DFT (PBEsol) run on TaWMoC2 in R3m finished: cell volume (hexagonal axes, 15 atoms) = 177.4 Å³, volume per atom = 11.83 Å³
DFT (PBE) run on orthorhombic GePt2Si in Pmn2_1 finished: cell volume = 129.0 Å³, number of formula units Z = 2, volume per atom = 16.13 Å³
DFT (r2SCAN) run on trigonal Cu3LaSe3 in P-31m finished: cell volume = 296.5 Å³, number of formula units Z = 2
DFT (r2SCAN) run on rhombohedral Ag2MnO6Pu in R-3 finished: cell volume (hexagonal axes, 30 atoms) = 355.5 Å³
r2SCAN+rVV10 run on Ra2CaTe3 in P-3m1 finished: cell volume (6 atoms) = 249.3 Å³
r2SCAN+U run on Np2SnF11 in Ibam finished: cell volume (56 atoms) = 902.2 Å³
PET-OMat-S (machine-learned potential) run on Mn4Fe2GaSn in Pmmm finished: cell volume = 104.0 Å³, number of formula units Z = 1, volume per atom = 13.00 Å³
DFT (r2SCAN) run on CaAgF4 in I4/mcm finished: cell volume = 330.0 Å³, number of atoms in the cell = 24
DFT (PBEsol) run on B2 nickel monoaluminide in Pm-3m finished: cell volume = 23.46 Å³, number of formula units Z = 1
DFT (PBEsol) run on Mo6PtIr in Pm-3 finished: cell volume = 121.2 Å³, number of atoms in the cell = 8, volume per atom = 15.15 Å³
SCAN+rVV10 run on triclinic C14H16N2O6 in P-1 finished: cell volume = 311.1 Å³, number of formula units Z = 1, volume per atom = 8.188 Å³
WC run on orthorhombic CNTi2 in Pnnm finished: cell volume (8 atoms) = 78.07 Å³